Simulation summary

DFT-PBEsol gives monoclinic ordered SiTe<sub>0.5</sub>Se<sub>0.5</sub>(10-1) in Pm, No. 6 a surface energy σ of 0.17 J/m^2.
r2SCAN with HSE06 band edges gives K on the Ba site in rhombohedral Ba<sub>4</sub>Nb<sub>2</sub>TeO<sub>12</sub> in R3m, No. 160 (3a (0, 0, 0.15), allowed μ<sub>i</sub> giving the lowest defect ΔH<sub>f</sub>) (remark: further charges may be stable) a formation energy at the VBM for charge state +1 of 2.19 eV, a formation energy at the VBM for charge state 0 of 1.66 eV and a formation energy at the VBM for charge state -1 of 2.57 eV.
r2SCAN+rVV10 gives monoclinic Au<sub>2</sub>Se<sub>3</sub> in C2/c, No. 15 a DOS effective mass m<sub>d</sub>* of the conduction band of 1.3 m0, a N<sub>C</sub> (300 K) of 3.8e+19 cm⁻³, an energy of the next conduction band above the lowest one of 0.18 eV, a m<sub>h</sub> of 1.0 m0, a valence-band density-of-states effective mass of 2.4 m0 and an effective density of states in the valence band at 300 K of 9.4e+19 cm⁻³.
DFT-r2SCAN gives Li2SrSiO4 in I-42m an atomic volume of 11.1 A^3/atom.